Calculated properties

Ga2NAs in Cm | PET-MAD-S 1.6 (machine-learned potential) | unit cell volume (Z = 6) 396.3 Å³
TlSbO<sub>4</sub> in P2<sub>1</sub>/c, monoclinic | r²SCAN | conventional cell volume 155.4 Å³ | number of formula units Z 2 | volume per atom 12.95 Å³
Rb<sub>2</sub>LaAgI<sub>6</sub> in P-3m1, trigonal | r²SCAN | volume of the conventional unit cell (Z = 1) 450.5 Å³ | volume per atom 45.05 Å³
BaPuAu2Sn2 in No. 164 | r²SCAN | cell volume V 166.4 Å³ | number of atoms in the cell 6 | volume per atom 27.74 Å³
Fe6In2N in P4/mmm | GGA-PBEsol | conventional cell volume 107.1 Å³ | number of atoms in the cell 9 | volume per atom 11.90 Å³
MgY<sub>2</sub>Zn in P4/mmm, tetragonal | vdW-DF2 | unit cell volume 104.2 Å³ | number of formula units Z 1
InPd<sub>4</sub>Bi<sub>2</sub>Sb in Imm2, orthorhombic | GGA-PBEsol | cell volume V 334.8 Å³ | number of atoms in the cell 16
Ge7C in P3m1 | GFN1-xTB (tight binding) | unit cell volume (8 atoms) 172.0 Å³
RuCoSnAl in P4mm, tetragonal | GGA-PBE | unit cell volume 57.69 Å³ | number of atoms in the cell 4 | volume per atom 14.42 Å³
PtSn<sub>3</sub>S<sub>7</sub>Se in P3m1, trigonal | rev-vdW-DF2 | unit-cell volume (12 atoms) 269.0 Å³
LiInTe<sub>2</sub> in R-3m, rhombohedral | GGA-PBEsol | conventional cell volume (hexagonal axes, Z = 3) 315.0 Å³ | volume per atom 26.25 Å³
AcRh<sub>3</sub>O<sub>6</sub> in C2/m, monoclinic | r²SCAN | unit-cell volume (20 atoms) 278.6 Å³
FeZn13 in C2/m | GGA-PBEsol | cell volume 384.3 Å³ | number of formula units Z 2 | volume per atom 13.73 Å³
Mg<sub>2</sub>MnFeO<sub>6</sub> in P4/mmm, tetragonal | PET-OMat-S (machine-learned potential) | cell volume V 105.4 Å³ | number of atoms in the cell 10 | volume per atom 10.54 Å³
KMnCl3 in Pnma | r2SCAN+U | cell volume V 497.6 Å³ | number of atoms in the cell 20
CaBe<sub>2</sub>As<sub>2</sub> in I4/mmm, tetragonal | r2SCAN+rVV10 | cell volume 172.0 Å³ | number of atoms in the cell 10
TaNbGe2Si2 in C2/m | MACE-MPA-0 (machine-learned potential) | volume of the conventional unit cell 187.1 Å³ | number of atoms in the cell 12
GaAl4P4Sb in C2 | GGA-PBEsol | unit-cell volume 438.5 Å³ | number of formula units Z 2
Ag<sub>2</sub>PdCl<sub>4</sub> in Cmce, orthorhombic | r2SCAN+rVV10 | conventional cell volume 639.0 Å³ | number of atoms in the cell 28
Ti<sub>6</sub>Ge<sub>2</sub>N<sub>9</sub> in P-3m1, trigonal | r²SCAN | conventional cell volume 177.5 Å³ | number of atoms in the cell 17
Mn2Al in Fmmm | HSE (remark: doubtful: a missing or small moment may come from starting with too little spin, or none) | unit-cell volume (Z = 4) 134.0 Å³ | volume per atom 11.17 Å³
CsHP2MoO9 in P21/c | PET-OMat-S (machine-learned potential) | cell volume V 929.1 Å³ | number of atoms in the cell 56
VClBr<sub>3</sub> in Pmn2<sub>1</sub>, orthorhombic | r2SCAN+rVV10 | unit-cell volume (10 atoms) 318.5 Å³
Ca<sub>7</sub>NbSi<sub>2</sub>N<sub>9</sub> in P2<sub>1</sub>/m, monoclinic | r²SCAN | volume of the conventional unit cell 533.5 Å³ | number of atoms in the cell 38
TaCu<sub>3</sub> in P4/mmm, tetragonal | GGA-PBEsol | conventional cell volume 51.90 Å³ | number of atoms in the cell 4
kesterite-type Cu<sub>2</sub>ZnGeTe<sub>4</sub> | DFT-LDA | volume of the conventional unit cell 420.0 Å³ | number of formula units Z 2
ScGaN2 in P3m1 | r²SCAN | unit cell volume 51.88 Å³ | number of atoms in the cell 4 | volume per atom 12.97 Å³
Ge<sub>2</sub>TeI<sub>2</sub> in R-3m, rhombohedral | r2SCAN+rVV10 | unit-cell volume (hexagonal axes) 475.9 Å³ | number of formula units Z 3 | volume per atom 31.73 Å³
TiPd<sub>2</sub>Cd in P4/mmm, tetragonal | r²SCAN | unit cell volume 65.92 Å³ | number of atoms in the cell 4
YCo<sub>2</sub>Si in Pnma, orthorhombic | r²SCAN | unit-cell volume 245.3 Å³ | number of atoms in the cell 16
GaGe<sub>2</sub>Te in P-3m1, trigonal | r2SCAN+rVV10 | unit-cell volume (Z = 2) 211.0 Å³
ScTa<sub>3</sub>Ru<sub>4</sub> in P4/mmm, tetragonal | PET-OMat-S (machine-learned potential) | volume of the conventional unit cell 128.1 Å³ | number of formula units Z 1